First-principles data

C40 vanadium disilicide in P6_422, no. 181 by r2SCAN -> cell volume V (Z = 3) 112.4 Å³
TiPtAu in P4/nmm, no. 129 by r2SCAN -> cell volume V 97.09 Å³, number of formula units Z 2
Ca23Hf4MoO32 in Cmmm, no. 65 by r2SCAN -> unit cell volume (Z = 2) 1714 Å³
HfWO5 in I4mm, no. 107 by PET-MAD-S 1.6 (machine-learned potential) -> unit-cell volume 267.3 Å³, number of atoms in the cell 14
TiMo in Pm-3m, no. 221 by PBEsol -> unit cell volume (Z = 1) 30.58 Å³, volume per atom 15.29 Å³
ScB3N4 in P-43m, no. 215 by SG4 -> unit cell volume (Z = 1) 61.52 Å³
Zr3C2 in R-3m by r2SCAN -> unit cell volume (hexagonal axes) 236.0 Å³, number of atoms in the cell 15
Cs2CuMnF6 in I4/mmm by r2SCAN+U -> cell volume V (Z = 2) 328.4 Å³, volume per atom 16.42 Å³
MnB2 (manganese diboride) in P6/mmm, no. 191 by r2SCAN+rVV10 (remark: not the ground state; doubtful) -> cell volume V 23.55 Å³, number of formula units Z 1
Sc2Au7Zn12 in P-3, no. 147 by r2SCAN -> unit cell volume 347.3 Å³, number of formula units Z 1, volume per atom 16.54 Å³
Li2GaPTe in P4/mmm by PBEsol -> volume of the conventional unit cell (5 atoms) 97.78 Å³
Ti4Ni2Al5 in P2/m by r2SCAN -> cell volume (11 atoms) 168.7 Å³
silver subfluoride (Ag2F) in P-3m1 by MACE-MPA-0 (machine-learned potential) -> conventional cell volume 46.14 Å³, number of atoms in the cell 3, volume per atom 15.38 Å³
Y7Ta3O18 in P-1 by r2SCANh -> cell volume V 710.1 Å³, number of atoms in the cell 56
LaPdCd in P-62m, no. 189 by r2SCAN -> unit cell volume 215.1 Å³, number of atoms in the cell 9, volume per atom 23.90 Å³
zircon-type yttrium orthoarsenate in I4_1/amd, no. 141 by LDA -> volume of the unit cell 303.1 Å³, number of atoms in the cell 24
Ca2MnO4 in Cmce by r2SCAN+rVV10 -> cell volume 318.4 Å³, number of atoms in the cell 28, volume per atom 11.37 Å³
ZnAu2Al in P4/mmm by PET-OMat-S (machine-learned potential) (remark: doubtful: it relaxed to a cell whose proportions differ from the given one's by over 8%) -> conventional cell volume (4 atoms) 65.27 Å³, volume per atom 16.32 Å³
Y2O3 (yttrium sesquioxide) in R-3c, no. 167 by r2SCAN -> volume of the unit cell (hexagonal axes, Z = 6) 436.8 Å³
MoIr2Co in Ama2, no. 40 by PET-OMat-S (machine-learned potential) -> conventional cell volume 220.2 Å³, number of atoms in the cell 16, volume per atom 13.76 Å³
Bi2O2ICl in P4/nmm, no. 129 by r2SCAN+rVV10 -> unit cell volume 257.8 Å³, number of formula units Z 2
In3GaP4 in I-42m, no. 121 by r2SCAN -> conventional cell volume (16 atoms) 388.2 Å³
Ni3AuSi6 in R-3m, no. 166 by r2SCAN -> unit-cell volume (hexagonal axes, Z = 3) 409.8 Å³
BaMgAg2Al in C2, no. 5 by PBEsol -> cell volume V 726.9 Å³, number of formula units Z 6